DFT results

At the PBEsol level, GaInPSb in I212121 shows a volume of the unit cell (16 atoms) of 428.0 Å³ and a volume per atom of 26.75 Å³.
According to PBEsol, Mo2WSi6 in C222 has a volume of the unit cell (Z = 2) of 238.5 Å³.
According to PBEsol, Zn3InAlO6 in R3m has a volume of the unit cell (hexagonal axes, Z = 3) of 379.2 Å³.
According to MACE-MPA-0 (machine-learned potential), Al6O in R-3m has a volume of the unit cell (hexagonal axes, 42 atoms) of 909.6 Å³.
According to r²SCAN, RhPd2Cu9 in P4/mmm has a volume of the unit cell (Z = 1) of 147.6 Å³.
At the EAM (force field) level, W7Co in Cmmm shows a volume of the unit cell of 249.2 Å³, a number of atoms in the cell of 16 and a volume per atom of 15.57 Å³.
At the PBE+D3(BJ) level, WSeTe in P-6m2 shows a volume of the unit cell (6 atoms) of 131.8 Å³.
At the PBEsol level, ScAgZnAl in F-43m shows a volume of the unit cell of 265.3 Å³ and a number of formula units Z of 4.
At the r²SCAN level, CaLaPd2 in Amm2 shows a volume of the unit cell of 195.4 Å³, a number of formula units Z of 2 and a volume per atom of 24.42 Å³.
According to r²SCAN, InGa7N8 in Cm has a volume of the unit cell of 379.5 Å³, a number of formula units Z of 2 and a volume per atom of 11.86 Å³.
According to HSE06, Ag3AuIn4O8 in R-3m has a volume of the unit cell (hexagonal axes) of 710.3 Å³, a number of atoms in the cell of 48 and a volume per atom of 14.80 Å³.
According to r²SCAN, Ta3V2B12 in P6/mmm has a volume of the unit cell (17 atoms) of 143.1 Å³ and a volume per atom of 8.420 Å³.
According to r²SCAN, ZrSiO4 in P2 has a volume of the unit cell (Z = 3) of 338.8 Å³ and a volume per atom of 18.82 Å³.
According to r2SCAN+rVV10, Pr2CF2 in P-3m1 has a volume of the unit cell of 86.10 Å³ and a number of formula units Z of 1.
At the SG4 level, Ti3CuZn2CdSi2 in Amm2 shows a volume of the unit cell of 267.4 Å³ and a number of atoms in the cell of 18.
At the PBEsol level, MnZn3 in P4/mmm shows a volume of the unit cell (4 atoms) of 51.95 Å³ and a volume per atom of 12.99 Å³.
According to SCAN+rVV10, Pd3SeS5 in R3 has a volume of the unit cell (hexagonal axes, 27 atoms) of 489.9 Å³.
According to HISS, AlRhCu2Ni2 in Imm2 has a volume of the unit cell of 144.0 Å³ and a number of formula units Z of 2.
At the rVV10 level, C8H5IN2O6 in P-1 shows a volume of the unit cell (44 atoms) of 524.1 Å³ and a volume per atom of 11.91 Å³.
At the PBEsol level, CuGePSe in R3m shows a volume of the unit cell (hexagonal axes, Z = 3) of 241.2 Å³ and a volume per atom of 20.10 Å³.
At the SevenNet-l3i5 (machine-learned potential) level, simple cubic Ge shows a volume of the unit cell (1 atom) of 19.48 Å³.
At the r²SCAN level, ilmenite-type CoTiO3 shows a volume of the unit cell (hexagonal axes) of 305.7 Å³ and a number of atoms in the cell of 30.
According to r2SCAN+rVV10, Cu2PtCl6 in R-3 has a volume of the unit cell (hexagonal axes, 27 atoms) of 564.3 Å³ and a volume per atom of 20.90 Å³.
According to PBE, delafossite AgTaN2 in R-3m has a volume of the unit cell (hexagonal axes) of 164.0 Å³ and a number of formula units Z of 3.